Computed values

[r2SCAN+D3] SrFe12O19 (P63/mmc) (remark: D3 may have made this false): unit cell volume (64 atoms) = 678.4 Å³
[MS0] K2GeBr4 (I4/mmm, no. 139): cell volume (14 atoms) = 498.6 Å³
[r2SCAN] Pt5InTe2 (I4/mmm, no. 139): cell volume (16 atoms) = 334.7 Å³, volume per atom = 20.92 Å³
[PBEsol] Pt3S2Se4 (C2/m, no. 12): unit-cell volume (18 atoms) = 344.2 Å³
[MACE-MPA-0 (machine-learned potential)] Sc4SnB2Se (P-6m2): unit cell volume = 152.5 Å³, number of formula units Z = 1
[rev-vdW-DF2] GeSe (P63/mmc): unit cell volume = 91.75 Å³, number of atoms in the cell = 4, volume per atom = 22.94 Å³
[SCAN+rVV10] Na2AsF5 (I4mm, no. 107): unit cell volume (Z = 2) = 203.1 Å³
[PET-OMat-S (machine-learned potential)] YInRu2O7 (Imma, no. 74) (remark: not the ground state): unit-cell volume = 523.6 Å³, number of formula units Z = 4
[BLYP] Rh7Au (Fm-3m, no. 225): cell volume V (32 atoms) = 492.5 Å³
[r2SCAN+D3(BJ)] LuTaS2Se2 (Pm): cell volume V = 141.6 Å³, number of atoms in the cell = 6
[r2SCANh] LaTaN3 (P21/c, no. 14): unit cell volume (Z = 4) = 272.2 Å³, volume per atom = 13.61 Å³
[HSE06+D3] C15 PrPt2: cell volume V (24 atoms) = 447.8 Å³
[PBEsol] CrCo7 (P4/mmm) (remark: doubtful): unit cell volume (8 atoms) = 82.69 Å³
[MACE-MPA-0 (machine-learned potential)] CoNiAs (P4/nmm): cell volume V = 75.02 Å³, number of atoms in the cell = 6
[r2SCAN] SrAg4In (P-6m2, no. 187): unit cell volume (Z = 1) = 135.1 Å³
[r2SCAN+U+rVV10] copper(II) metasilicate (P63/m, no. 176): volume of the unit cell = 393.6 Å³, number of atoms in the cell = 30, volume per atom = 13.12 Å³